Calculated properties

SrZn2 intermetallic (P42/mmc) by DFT (r2SCAN) -> unit cell volume (Z = 4) 302.3 Å³